Ag5PdSe5 (C2/m, #12) was studied in DFT (r2SCAN), where its interband ε2 (0.5 eV) equals 40, its interband ε2 (0.75 eV) equals 30, its interband ε2 (1 eV) equals 18, its interband ε2 (1.25 eV) equals 15, its interband ε2 (1.5 eV) equals 12 and its interband ε2 (2 eV) equals 9.4. Within DFT (r2SCAN), LiCa2Si3 (Pnnm) is found to have an interband ε2 (0.5 eV) of 7.7, an interband ε2 (0.75 eV) of 3.5, an interband ε2 (1 eV) of 2.9, an interband ε2 (1.25 eV) of 6.3, an interband ε2 (1.5 eV) of 11 and an interband ε2 (2 eV) of 13. Within DFT (r2SCAN), AsRh6Zn5 (Immm, #71) is found to have an interband ε2 (0.5 eV) of 27, an interband ε2 (0.75 eV) of 22, an interband ε2 (1 eV) of 20, an interband ε2 (1.25 eV) of 17, an interband ε2 (1.5 eV) of 18 and an interband ε2 (2 eV) of 19. Ni2RuSe4 (P-1, #2) was studied in DFT (r2SCAN), where its interband ε2 (3 eV) equals 12 and its interband ε2 (5 eV) equals 5.9. Mg5Pd4Ga (P4/mmm) was studied in DFT (r2SCAN), where its interband ε2 (3 eV) equals 8.2 and its interband ε2 (5 eV) equals 4.1. Within DFT (r2SCAN), LaIn7 (Fm-3m) is found to have an interband ε2 (3 eV) of 8.9 and an interband ε2 (5 eV) of 3.7. Within DFT (r2SCAN), Ge3Ir2Lu3 (Cmcm, #63) is found to have an interband ε2 (0.5 eV) of 38, an interband ε2 (0.75 eV) of 37, an interband ε2 (1 eV) of 26, an interband ε2 (1.25 eV) of 21, an interband ε2 (1.5 eV) of 19 and an interband ε2 (2 eV) of 15. Within DFT (r2SCAN), Hf2NbRh (P4/mmm, #123) is found to have an interband ε2 (0.5 eV) of 74, an interband ε2 (0.75 eV) of 60, an interband ε2 (1 eV) of 46, an interband ε2 (1.25 eV) of 38, an interband ε2 (1.5 eV) of 32 and an interband ε2 (2 eV) of 20. CaAu4Al2 (I4/mmm) was studied in DFT (r2SCAN), where its interband ε2 (0.5 eV) equals 74, its interband ε2 (0.75 eV) equals 49, its interband ε2 (1 eV) equals 40, its interband ε2 (1.25 eV) equals 29, its interband ε2 (1.5 eV) equals 27 and its interband ε2 (2 eV) equals 18. Pt3Y4 (R-3, #148) was studied in DFT (r2SCAN), where its interband ε2 (3 eV) equals 7.3 and its interband ε2 (5 eV) equals 8.9. Ta5Ru6Ga (Immm) was studied in DFT (r2SCAN), where its interband ε2 (3 eV) equals 25 and its interband ε2 (5 eV) equals 16. Sc4PI5 (C2/m) was studied in r²SCAN+rVV10, where its interband ε2 (3 eV) equals 1.1 and its interband ε2 (5 eV) equals 6.1.